Simulation summary

Formula	Space group	Functional	Magnetic moment [μB per atom]
EuIr2Si2	#139	revPBE	1.36